formula & space group & case & method & remark & result & measured \\
\hline
BaSr3Ge2 & Pmc21 & electrons & r²SCAN + SOC & The undoped crystal's own electrons and holes change the coefficient by 10 μV/K or more up to 10¹⁸ per cm³ at 600 K and up to 10¹⁹ at 900 K, and the second set's often at heavier doping and lower temperature too. Those values hang on the gap, and on giving electrons and holes the same relaxation time. r2SCAN usually makes a gap too narrow. HSE06 gives these bands a gap of 0.54 eV & maximum S²σ/τ at 300 K for abs(S) ≥ 100 μV/K 2.3 ×10¹⁰ W/(m K² s); maximum S²σ/τ at 600 K for abs(S) ≥ 100 μV/K 6.4 ×10¹⁰ W/(m K² s); maximum S²σ/τ at 900 K for abs(S) ≥ 100 μV/K 15 ×10¹⁰ W/(m K² s) & - \\
sinoite (Si$_2$N$_2$O) & - & - & PET-OMAD-S (machine-learned potential) & - & lattice thermal conductivity (κ$_{xx}$ + κ$_{yy}$ + κ$_{zz}$)/3 at 300 K 65.51 W/m-K; Tr(κ$_L$)/3 at 300 K with zero isotopic mass variance 66.48 W/m-K & - \\
BaSr(SO$_4$)$_2$ & P-3m1 & - & r2SCAN & - & bulk modulus B 53 GPa & - \\
intermetallic CaAu$_2$Ga & R-3m & - & r2SCAN & - & reflectance trough wavelength 410 nm; dip reflectivity R$_{dip}$ 25 % & - \\
intermetallic Nb$_2$RhAl$_3$ & P6$_3$/mmc & - & r2SCAN & - & real part of the dielectric function at 633 nm 0.22; imaginary part of the dielectric constant at a wavelength of 633 nm 20 & - \\
intermetallic Cu$_3$Ag$_2$Au$_3$ & Immm & - & r2SCAN & - & 11 component of the elastic stiffness tensor in Voigt notation 144 GPa; 12 component of the elastic stiffness tensor in Voigt notation 135 GPa; 13 component of the elastic stiffness tensor in Voigt notation 131 GPa; 22 component of the elastic stiffness tensor in Voigt notation 188 GPa; 23 component of the elastic stiffness tensor in Voigt notation 105 GPa; 33 component of the elastic stiffness tensor in Voigt notation 181 GPa & - \\
magnesium cadmium oxide MgCd$_4$O$_5$ & I4/m & biaxially strained by +1% in the (100) plane & PBEsol & - & calculated energy gap 0.00 eV & - \\
BaPo & Fm-3m & temperature: 300, mass of: Po, mass: 90.0 & Boltzmann equation in r²SCAN, with Po's mass set to 90 & - & relative coherence contribution to the lattice thermal conductivity at 300 K (BTE, r2SCAN, one element's mass changed) 0.56 %; four-phonon contribution to the total scattering rate of heat-carrying phonons at 300 K with one element's mass modified (BTE, r2SCAN) 18.8 %; mean free path above which phonons carry half of the heat at 300 K (Boltzmann transport equation, r²SCAN, altered mass for one element) 33.9 nm; r2SCAN phonon thermal conductivity in the a direction at 300 K from Boltzmann transport theory with one element's mass artificially altered 6.64 W/m-K; κ$_l$,b (300 K, BTE, r2SCAN, mass substitution on one element) 6.64 W/m-K; c-axis lattice thermal conductivity at 300 K from the Boltzmann transport equation in r2SCAN with the atomic mass of one element altered 6.64 W/m-K & - \\
Pt3Cu4 & R3 & - & r2SCAN & - & ε$_2$^inter(3 eV) 12; ε$_2$^inter(5 eV) 5.4 & - \\
CeBS$_3$ & Pna2$_1$ & for T = 600 K & r2SCAN & - & ω at 50% κ$_{ph}$ accumulation (100 nm grains) 42 1/cm; ω at 90% κ$_{ph}$ accumulation (100 nm grains) 116 1/cm & - \\
neodymium cobalt boride Nd$_5$Co$_{19}$B$_6$ & P6/mmm & - & r2SCAN & - & average Bader charge of Nd 1.43 e; average Bader charge of Co -0.21 e; average Bader charge of B -0.52 e & - \\
LaScGa4 & P6/mmm & - & LDA & - & average volume per atom 19.0 Å³ per atom & - \\
OsO4 & C2/c & at 1.5 GPa & G0W0+BSE & - & energy of the first bright exciton 3.566 eV; lowest photon energy hν with α ≥ 10 μm⁻¹ 4.617 eV; R(589 nm) 8.596 %; refractive index at a wavelength of 589 nm 1.830 & - \\
C11H10MoNO4Pt & P-1 & - & r²SCAN+rVV10 & - & average volume per atom 10.6 Å³ per atom & - \\
cesium potassium sodium chloride CsKNaCl$_3$ & P2$_1$/m & - & r²SCAN+rVV10 & - & ΔE$_{hull}$ 38 meV atom⁻¹; cohesion energy 3.35 eV per atom; crystal density 2.69 g/cm^3 & - \\
alpha-uranophane (CaU$_2$Si$_2$O$_{10}$(OH)$_2$·5H$_2$O) & - & - & r2SCAN & - & ΔE$_{hull}$ 0.0 meV atom⁻¹; cohesion energy 4.98 eV per atom; crystal density 3.87 g/cm^3; E$_{form}$ (SOC) -2.091 eV per atom & density = 3.9 g/cm³ (uranophane) \\